First-principles data

Crystal  Symmetry  Theory  Result
LiScAs2O7  C2  DFT (r2SCAN)  electron mass (at 10° from [10−1]) 0.45 m_e; electron mass (at 9° from [101]) 0.67 m_e; electron mass (along b) 0.87 m_e
FeAs4  C2221  DFT (r2SCAN)  electron mass (along a) 0.92 m_e; electron mass (along c) 1.1 m_e; electron mass (along b) 1.4 m_e
monoclinic C17H17NO3  No. 11  r²SCAN+rVV10  electron mass (at 4° from a) 4.9 m_e; electron mass (along b) 12 m_e; electron mass (at 4° from the normal to the ab plane) 43 m_e
monoclinic PbSbS2Cl  No. 11  r²SCAN+rVV10  electron mass (along b) 0.12 m_e; electron mass (at 8° from a) 2.1 m_e; electron mass (at 8° from the normal to the ab plane) 4.4 m_e
rhombohedral Li3LaSe3  No. 148  DFT (r2SCAN)  electron mass (in the ab plane) 0.99 m_e; electron mass (along c) 7.8 m_e
monoclinic C13H17N3O  No. 4  r²SCAN+rVV10  electron mass (along b) 4.0 m_e; electron mass (at 9° from the normal to the ab plane) 18 m_e
La2ZnTiO6  P21/c  DFT (r2SCAN)  electron mass (along b) 2.5 m_e; electron mass (at 14° from the normal to the ab plane) 5.6 m_e; electron mass (at 14° from a) 12 m_e
Rb2Tl2PoO6  C2/m  DFT (r2SCAN)  electron mass (at 11° from [10−1]) 1.8 m_e; electron mass (at 19° from [101]) 2.3 m_e; electron mass (along b) 2.5 m_e
trigonal CsInHfF6  No. 149  DFT (r2SCAN)  electron mass (in the ab plane) 3.2 m_e; electron mass (along c) 0.60 m_e
LiCu2VSe4  P-42m  DFT (r2SCAN)  electron mass (in the ab plane) 4.9 m_e; electron mass (along c) 1.8 m_e
rhombohedral BaSnF6  No. 166  DFT (r2SCAN)  electron mass (in the ab plane) 0.66 m_e; electron mass (along c) 0.62 m_e
AgPdAs2O7  C2  DFT (r2SCAN)  electron mass (at 23° from [101]) 1.4 m_e; electron mass (along b) 2.2 m_e; electron mass (at 2° from [10−1]) 7.5 m_e
monoclinic C12H8CoN4  No. 15  r²SCAN+rVV10  electron mass (along c) 10 m_e; electron mass (along b) 22 m_e
CsAu  Cmcm  DFT (r2SCAN)  electron mass (along c) 0.25 m_e; electron mass (along b) 0.25 m_e; electron mass (along a) 0.40 m_e
rhombohedral GdBiSe3  No. 160  r²SCAN+rVV10  electron mass (in the ab plane) 0.33 m_e; electron mass (along c) 1.2 m_e
MnHC2O3  P21/c  DFT (r2SCAN)  electron mass (along a) 1.3 m_e
CdIn2NpCl8  P2/m  r²SCAN+rVV10  electron mass (at 3° from the normal to the ab plane) 15 m_e
C14H12ClIN2O3  P-1  r²SCAN+rVV10  electron mass (at 11° from a) 2.9 m_e; electron mass (at 12° from c) 7.9 m_e; electron mass (at 3° from the normal to the ac plane) 32 m_e
C26H18Cl6FeN10S2  P-1  r²SCAN+rVV10  electron mass (at 3° from [1−10]) 1.6 m_e; electron mass (at 4° from [110]) 4.9 m_e
monoclinic AgCuCrF6  No. 15  r²SCAN+U  electron mass (at 5° from [101]) 17 m_e
rhombohedral YRuF6  No. 148  DFT (r2SCAN)  electron mass (in the ab plane) 23 m_e; electron mass (along c) 16 m_e
Y2CoF8  C2/m  r²SCAN+U  electron mass (at 15° from [10−1]) 25 m_e; electron mass (at 25° from [101]) 32 m_e; electron mass (along b) 45 m_e
CaVTeO6  P-31c  DFT (r2SCAN)  electron mass (in the ab plane) 3.4 m_e
Rb2Pm2PaS6  C2/m  r²SCAN+rVV10  electron mass (at 19° from [101]) 1.1 m_e; electron mass (along b) 1.3 m_e; electron mass (at 12° from [10−1]) 1.6 m_e
monoclinic SrZr(AsO4)2  No. 12  DFT (r2SCAN)  electron mass (along b) 0.58 m_e; electron mass (along a) 1.1 m_e; electron mass (normal to the ab plane) 19 m_e
triclinic C12H15ClN2OS  No. 2  r²SCAN+rVV10  electron mass (at 5° from a) 6.5 m_e; electron mass (at 17° from b) 25 m_e
Cs2TlGa3F12  R-3m  DFT (r2SCAN)  electron mass (in the ab plane) 1.0 m_e; electron mass (along c) 17 m_e
monoclinic Mg(O2)F2  No. 12  r²SCAN+rVV10  electron mass (along a) 2.5 m_e; electron mass (along b) 5.0 m_e
NaPb2GaO6  R3  DFT (r2SCAN)  electron mass (in the ab plane) 0.26 m_e; electron mass (along c) 0.28 m_e
3R-CuGaO2  -  DFT (r2SCAN)  electron mass (in the ab plane) 0.57 m_e; electron mass (along c) 0.40 m_e
Na6AlF12  R-3  DFT (r2SCAN)  electron mass (in the ab plane) 4.3 m_e; electron mass (along c) 3.0 m_e
Na3PaGe2Se6  C2/m  r²SCAN+rVV10  electron mass (at 9° from a) 45 m_e